Simulation summary

Formula	Symmetry	Case	Method	Remark	Result	experimental value
PtGa₂I₄Cl₄	C2/m, #12	-	r2SCAN+rVV10	-	band centre from the valence band top (filled shells, I 5p) -2.42 eV; electrons per atom (filled shells, Cl 3p) 5.4; band centre from the valence band top (filled shells, Cl 3p) -2.58 eV	-
tetragonal BiOCl	P4/nmm	on the r2SCAN+rVV10 structure	G₀W₀@HSE06	-	computed least direct gap 4.65 eV	smallest direct gap = 3.5 eV (298 K, optical absorption)
amorphous germanium-tellurium-selenium (43 at.% Ge, 17 at.% Te and 40 at.% Se)	-	-	r2SCAN+rVV10	a learned potential made the glass	density 4.82 g/cm³	-
Nb₂Co₃Ir₃	Pmmm, #47	-	r2SCAN meta-GGA	-	field gradient Vzz (Nb) -2.01 ×10²¹ V/m²; field gradient's asymmetry (Nb) 0.92; quadrupole coupling size (Nb) 15.6 MHz; highest NQR line (Nb) 2.41 MHz	-